1. FeCoAlSi [F-43m]: r2SCAN meta-GGA mean Bader atomic volume of iron 13.4 Å3, mean Bader atomic volume of cobalt 13.6 Å3, mean Bader atomic volume of aluminum 4.0 Å3, mean Bader atomic volume of silicon 11.7 Å3
2. Hf2Fe5GeB2 [P4/mbm]: r²SCAN with spin–orbit coupling μ₀M_spin 0.25 T
3. indium monotelluride (InTe) [R-3m], 2D sheet, layer count 3: vdW-DF2 cleavage energy E<sub>cl</sub> 0.21 J/m²
4. UIrSn [P-62m]: r2SCAN meta-GGA V<sub>zz</sub> at the Sn nucleus -7.23 ×10²¹ V/m², (V<sub>xx</sub> − V<sub>yy</sub>)/V<sub>zz</sub> at the Sn site 0.90
5. FeRu4Ir4 [I4/mmm]: r²SCAN with spin–orbit coupling anisotropy constant K -1.66 MJ/m³, magnetocrystalline anisotropy energy -1.3 meV per magnetic atom, μ₀M_spin 0.19 T
6. I4/mmm In(101) contact to P6<sub>3</sub>/mmc InGaO<sub>3</sub>(0001): r²SCAN+rVV10 with HSE06 band edges (remark: this method failed a lab check: a barrier's change between two metals on one substrate) electron injection barrier 0.511 eV, hole injection barrier 2.79 eV
7. Ba2CuMo2F14 [C2/c]: r²SCAN+U computed direct band gap 1.96 eV
8. La<sub>6</sub>P<sub>2</sub>NTe<sub>3</sub> [C2/m]: r²SCAN+rVV10 V<sub>zz</sub> at the P nucleus 0.49 ×10²¹ V/m², (V<sub>xx</sub> − V<sub>yy</sub>)/V<sub>zz</sub> at the P site 0.05, V<sub>zz</sub> at the N nucleus 0.57 ×10²¹ V/m², (V<sub>xx</sub> − V<sub>yy</sub>)/V<sub>zz</sub> at the N site 0.28, N quadrupolar coupling constant C<sub>Q</sub> (absolute value) 0.283 MHz, highest pure quadrupole resonance frequency of nitrogen 0.232 MHz
9. ordered SnS<sub>0.5</sub>Te<sub>0.25</sub>Se<sub>0.25</sub> [Pm]: DFT-LDA (remark: doubtful: it includes the strain energy of another functional's geometry) Sn<sub>2</sub>STe–Sn<sub>2</sub>SSe mixing energy (Pmn21 endmembers as reference) 6.665 meV per atom
10. NdNiGa [Pnma]: r2SCAN meta-GGA electron-phonon coupling strength 0.52, relative contribution of the three lowest phonon branches to λ 22 %, SC transition temperature with 4f magnetism ignored 1.1 K, anisotropic superconducting T<sub>c</sub> neglecting 4f magnetic moments 1.1 K, McMillan T<sub>c</sub> neglecting 4f magnetic moments 1.2 K, superconducting T<sub>c</sub>^AD with 4f magnetism ignored 1.2 K
11. RhAu<sub>2</sub>Zn<sub>4</sub> [I4/mmm]: r2SCAN meta-GGA density of states at the Fermi level with spin-orbit coupling 0.38 per eV per atom
12. VPdAu [Ama2]: r2SCAN meta-GGA density 12.58 g/cm3, E<sub>coh</sub> per atom 4.33 eV/atom, DOS at the Fermi level 0.23 per eV per atom
13. Zn2VWO6 [P21/c]: r²SCAN+U bulk modulus 205 GPa
14. I-4 InPS4(100) on R-3c Ba3W2O9(11-20): r²SCAN+rVV10 work of separation W<sub>sep</sub> 0.23 J/m², shortest distance across the interface 3.00 Å, interface dipole (ID) 0.29 eV
15. Ag2SnSe3 [Imm2], interstitial Sn, in the growth that favours it most: r²SCAN+rVV10 with HSE06 band edges (remark: further charges may be stable) formation energy with the Fermi level at midgap 1.28 eV
16. Hf<sub>2</sub>TiTe<sub>4</sub> [C2/m]: r²SCAN+rVV10 resistivity–mean free path product along the worst axis 64.2 ×10⁻¹⁶ Ω m²
17. Ca<sub>2</sub>Pd<sub>6</sub>Si [R-3m]: r2SCAN meta-GGA bulk modulus 118 GPa
18. Mg5PdAu6 [Immm]: r2SCAN meta-GGA resistivity–mean free path product along the worst axis 12.8 ×10⁻¹⁶ Ω m²
19. zinc-blende boron nitride [F-43m], hafnium diffusing interstitially, q = +4: r2SCAN meta-GGA three-dimensional migration energy 4.16 eV
20. TlBiMn<sub>2</sub>Cl<sub>8</sub> [P-1]: r²SCAN+U+rVV10 electron band mass 2.60 mₑ
21. R3m MoS<sub>2</sub>(0001)/R-3m MgCN<sub>2</sub>(01-12) stack: r²SCAN+rVV10 with HSE06 band edges valence band discontinuity ΔE<sub>v</sub> (positive if higher in the film) 0.72 eV, conduction band discontinuity ΔE<sub>c</sub> (positive if higher in the film) -2.89 eV
22. Pm-3m AuZn(111)/R-3m Bi<sub>2</sub>Te<sub>3</sub>(0001) stack: r²SCAN+rVV10 shortest distance across the interface 2.74 Å, interface dipole (ID) 0.312 eV
23. 4H-silicon carbide [P6<sub>3</sub>mc], aluminum–aluminum defect pair (Al<sub>Si</sub>–Al<sub>Si</sub>): HSE06 hybrid DFT pairing energy (E<sub>F</sub> at the VBM, positive means attraction) 0.12 eV, pairing energy (E<sub>F</sub> at midgap, positive means attraction) -0.49 eV, pairing energy (E<sub>F</sub> at the CBM, positive means attraction) -0.49 eV, pairing energy (neutral defects, positive means attraction) 0.12 eV
24. Ce<sub>2</sub>Ir<sub>3</sub>Be [R-3m]: r2SCAN meta-GGA resistivity–mean free path product along the worst axis 26.4 ×10⁻¹⁶ Ω m², transport spin polarization -18 %
25. Y<sub>8</sub>RhPd<sub>2</sub> [C2/m]: r2SCAN meta-GGA resistivity–mean free path product along the worst axis 37.7 ×10⁻¹⁶ Ω m², transport spin polarization 10 %
26. V<sub>5</sub>Ir [Cmmm], at 8 GPa: DFT (PBEsol) volume 12.6 Å³ per atom
27. UOsB<sub>4</sub> [Cmmm]: r2SCAN meta-GGA U 6d projected DOS at the Fermi level (states/eV per U atom) 0.18, U 5f projected DOS at the Fermi level (states/eV per U atom) 1.72, Os 5d projected DOS at the Fermi level (states/eV per Os atom) 0.45, B 2p projected DOS at the Fermi level (states/eV per B atom) 0.074
28. VPtAl<sub>2</sub> [P4/mmm]: r2SCAN meta-GGA resistivity–mean free path product along the worst axis 22.3 ×10⁻¹⁶ Ω m²
29. Ba<sub>2</sub>IrCuO<sub>6</sub> [I4/m], under biaxial strain of +1% in the (100) plane: DFT (PBEsol) spin polarization P close to the Fermi level 45.99 %, average in-plane normal stress (+ tensile, − compressive) 1.838 GPa
30. Mg<sub>5</sub>Lu [P4/mmm]: optPBE-vdW computed band gap E<sub>g</sub> 0.00 eV
31. InGa<sub>6</sub>As<sub>4</sub>Sb<sub>3</sub> [Cm]: r2SCAN meta-GGA lowest q = 0 optical phonon frequency ν<sub>opt</sub> (minus sign if imaginary) 40.60 cm⁻¹
32. germanium phosphide (GeP) [R-3m], T = 600 K: r²SCAN+rVV10 median MFP of heat-carrying phonons 69 nm, median v<sub>g</sub> of heat-carrying phonons 2.8 km/s, median lifetime of heat-carrying phonons 23 ps